First-principles data

1. W3Zn2CdAl6 (space group Fmmm): r2SCAN meta-GGA lowest zone-centre optic mode frequency (negative when imaginary) 75.94 cm-1
2. AuSnSb2 (space group Cmmm), under 1 GPa: GGA-PBEsol lowest zone-centre optic mode frequency (negative when imaginary) 61.53 cm-1
3. CaAuSb (space group P6_3mc), -1.2% [1-100] uniaxial strain: r2SCAN meta-GGA lowest zone-centre optic mode frequency (negative when imaginary) 46.45 cm-1
4. TiV2N (space group P4/nmm): GGA-PBEsol lowest zone-centre optic mode frequency (negative when imaginary) 118.8 cm-1, ab-plane electron-phonon resistivity at room temperature 29.25 μΩ-cm, ρ_c (phonon-limited, 300 K) 48.90 μΩ-cm, electron-phonon coupling strength λ 0.466, 300 K electron mean free path 3.576 nm
5. CuFeSb (space group P4/nmm): r2SCAN meta-GGA lowest zone-centre optic mode frequency (negative when imaginary) 83.58 cm-1
6. D022 NbAl3, -1% [100] uniaxial strain: GGA-PBEsol lowest zone-centre optic mode frequency (negative when imaginary) 174.4 cm-1
7. MnO (space group P6_3mc), in the unit cell of CdO: SevenNet-0 (machine-learned potential) lowest zone-centre optic mode frequency (negative when imaginary) 96.01 cm-1
8. Ga2AlIn2N5 (space group R3m): r2SCAN meta-GGA lowest zone-centre optic mode frequency (negative when imaginary) 60.11 cm-1
9. SnSe2 (space group R-3m): HSE06+D3(BJ) lowest zone-centre optic mode frequency (negative when imaginary) 112.5 cm-1
10. Cs2TlCl3 (space group Immm), +1.5% biaxial strain in the (001) plane, other dimensions held: r2SCAN meta-GGA lowest zone-centre optic mode frequency (negative when imaginary) -53.78 cm-1
11. SrCa2Ga (space group P4mm): PET-OMAD-S (machine-learned potential) lowest zone-centre optic mode frequency (negative when imaginary) 81.38 cm-1
12. CuAlSiSe4 (space group I-4): r2SCAN meta-GGA lowest zone-centre optic mode frequency (negative when imaginary) 73.72 cm-1, orientation-averaged phonon thermal conductivity at room temperature 6.104 W/m-K, κ_L (⊥ c, 300 K) 5.441 W/m-K, κ_ph ∥ c at room temperature 7.431 W/m-K, direction-averaged lattice contribution to the thermal conductivity at room temperature with every element isotopically pure 6.205 W/m-K
13. YSi2 (space group P6/mmm), +3.6% axial strain along [1-100] at fixed cross-section: HSE06 hybrid DFT lowest zone-centre optic mode frequency (negative when imaginary) 129.6 cm-1
14. KLiO (space group F-43m): DFT-LDA lowest zone-centre optic mode frequency (negative when imaginary) 168.4 cm-1
15. YNi4Al (space group Cmmm): r2SCAN meta-GGA lowest zone-centre optic mode frequency (negative when imaginary) 116.3 cm-1
16. BiO2 (space group C2/c), -2.4% [100] uniaxial strain: PET-OMat-S (machine-learned potential) lowest zone-centre optic mode frequency (negative when imaginary) 50.75 cm-1